Ru(0001) bonded to KBr(001); r2SCAN+rVV10 with HSE06 band edges; electron barrier 2.00 eV
Rh(001) bonded to Ca-terminated CaSnO3(010); r2SCAN+rVV10 with HSE06 band edges; electron barrier 0.80 eV
film of Re(0001) (P6_3/mmc) on CdS(111)A (F-43m); r2SCAN+rVV10 with HSE06 band edges (remark: this method failed a lab check: a barrier's change between two metals on one substrate); electron barrier 0.821 eV; hole barrier 1.29 eV
Si→Sb substitution at the PtSi(001)/Si(001) junction interface, 0.84×10¹⁴/cm²; r²SCAN (remark: the Fermi level reaches a band edge; an idealized interface; this method failed its lab check); electron barrier 0.59 eV; hole barrier 0.19 eV
InGaAs2(001)/Li interface; r2SCAN with HSE06 band edges (remark: this method failed a lab check: a barrier's change between two contacts on one III–V crystal; this method failed a lab check: a barrier's change between two nitrides or other such compounds on Si or Ge); electron barrier -0.465 eV; hole barrier 0.984 eV
Be(0001) bonded to MgF2(101); r2SCAN+rVV10 with HSE06 band edges; electron barrier 3.67 eV
film of TiSi2(010) (Cmcm) on SrBr2(001) (P4/n); r2SCAN+rVV10 with HSE06 band edges (remark: this method failed a lab check: a barrier's change between two metals on one substrate); electron barrier 1.81 eV; hole barrier 3.70 eV
film of NiSi(001) (Pnma) on ScAlN2(010) (Pmc2_1) [wurtzite (10-10)]; r2SCAN+rVV10 with HSE06 band edges (remark: this method failed a lab check: a barrier's change between two metals on one substrate); electron barrier 1.87 eV; hole barrier 2.34 eV
film of TaN(10-11) (P-6m2) on BaSe3(101) (P-42_1m); r2SCAN+rVV10 with HSE06 band edges (remark: this method failed a lab check: a barrier's change between two metals on one substrate); electron barrier 0.695 eV; hole barrier 1.16 eV
film of WN(10-10) (P-6m2) on As2Te3(100) (C2/m); r2SCAN+rVV10 with HSE06 band edges (remark: this method failed a lab check: a barrier's change between two metals on one substrate); electron barrier 0.51 eV; hole barrier 0.16 eV
P4/mmm CoPt(001) on Fm-3m BaO(100); r2SCAN+rVV10 with HSE06 band edges (remark: this method failed a lab check: a barrier's change between two metals on one substrate); electron barrier 0.197 eV; hole barrier 3.03 eV
film of TbMg(100) (Pm-3m) on InF3(10-14) (R-3c); r2SCAN+rVV10 with HSE06 band edges (remark: this method failed a lab check: a barrier's change between two metals on one substrate; 4f levels left out); electron barrier -0.188 eV; hole barrier 6.63 eV
Hf(0001) bonded to polar orthorhombic hafnia-structured HfO2(100); r2SCAN+rVV10 with HSE06 band edges; electron barrier 1.52 eV [measured: Hf on HfO2: Schottky barrier for electrons = 2.15 eV (passive film grown on the metal, in electrolyte, internal photoemission)]
Pnma PdSi(011) on P21/c SrNb2O6(101); r2SCAN+rVV10 with HSE06 band edges (remark: this method failed a lab check: a barrier's change between two metals on one substrate); electron barrier 0.24 eV; hole barrier 4.27 eV
BeTe(001)/Ti5Ge3 interface; r2SCAN with HSE06 band edges (remark: this method failed a lab check: a barrier's change between two contacts on one III–V crystal; this method failed a lab check: a barrier's change between two nitrides or other such compounds on Si or Ge); electron barrier 1.88 eV; hole barrier 0.526 eV
Pt2Ge on AlAs(001); r2SCAN with HSE06 band edges (remark: this method failed a lab check: a barrier's change between two contacts on one III–V crystal; this method failed a lab check: a barrier's change between two nitrides or other such compounds on Si or Ge); electron barrier 0.98 eV; hole barrier 1.01 eV
Ge(110)/TaPd3 interface; r2SCAN with HSE06 band edges (remark: this method failed its lab check); electron barrier 0.51 eV; hole barrier 0.14 eV
V(110) bonded to baddeleyite-structured HfO2(−111); r2SCAN+rVV10 with HSE06 band edges; electron barrier 1.66 eV
film of Sr(10-10) (P6_3/mmc) on CuGaO2(01-12) (R-3m); r2SCAN+rVV10 with HSE06 band edges (remark: this method failed a lab check: a barrier's change between two metals on one substrate); electron barrier 0.37 eV; hole barrier 2.07 eV
film of Ti5Si4(001) (P4_12_12) on RuSb2(101) (Pnnm); r2SCAN+rVV10 with HSE06 band edges (remark: this method failed a lab check: a barrier's change between two metals on one substrate); electron barrier 0.52 eV; hole barrier 0.00 eV
film of Nb(110) (Im-3m) on CdCl2(0001) (R-3m); r2SCAN+rVV10 with HSE06 band edges (remark: this method failed a lab check: a barrier's change between two metals on one substrate); electron barrier -0.133 eV; hole barrier 4.99 eV
CoSi2 on Ga2AsSb(110); r2SCAN with HSE06 band edges (remark: this method failed a lab check: a barrier's change between two contacts on one III–V crystal; this method failed a lab check: a barrier's change between two nitrides or other such compounds on Si or Ge); electron barrier 0.04 eV; hole barrier 0.37 eV
film of YB6(111) (Pm-3m) on GeS(100) (Pnma); r2SCAN+rVV10 with HSE06 band edges (remark: this method failed a lab check: a barrier's change between two metals on one substrate); electron barrier 0.74 eV; hole barrier 0.95 eV
Ge(110)/YSb interface; r2SCAN with HSE06 band edges (remark: this method failed its lab check); electron barrier 0.55 eV; hole barrier 0.11 eV
4H-SiC(000-1)/ScRe2 interface; r2SCAN with HSE06 band edges (remark: this method failed its lab check); electron barrier 0.97 eV; hole barrier 2.16 eV
Te in place of As at the interface of Al(001) on GaAs(001), ending in As, 1.56×10¹⁴ per cm²; r²SCAN (remark: an idealized interface; this method failed its lab check on Si and Ge); electron barrier 0.18 eV; hole barrier 0.78 eV
interfacial La_Ti in the C49-TiSi2(021)/Si(110) contact, 1.19×10¹⁴/cm²; HSE06 (remark: an idealized interface; the same calculation in r2SCAN failed its lab check); electron barrier 0.52 eV; hole barrier 0.63 eV
Ti(0001) bonded to TeO2(101); r2SCAN+rVV10 with HSE06 band edges (remark: the interface didn't stay intact); electron barrier 1.83 eV
4H-SiC channel with an a-La0.6Y0.4O1.5 dielectric; r2SCAN with hybrid band edges (remark: a learned potential made the glass; this method failed a lab check: barrier for electrons); electron barrier 0.0390 eV
film of Co2Si(001) (Pnma) on GaS(0001) (P6_3/mmc); r2SCAN+rVV10 with HSE06 band edges (remark: this method failed a lab check: a barrier's change between two metals on one substrate); electron barrier 0.65 eV; hole barrier 1.63 eV
Si(001)/Ir2Si interface, with In segregated at the interface; r2SCAN with HSE06 band edges (remark: this method failed its lab check); electron barrier 0.66 eV; hole barrier 0.46 eV
film of Tc(0001) (P6_3/mmc) on AgCu2PS4(010) (Pmn2_1); r2SCAN+rVV10 with HSE06 band edges (remark: this method failed a lab check: a barrier's change between two metals on one substrate); electron barrier 1.45 eV; hole barrier 1.04 eV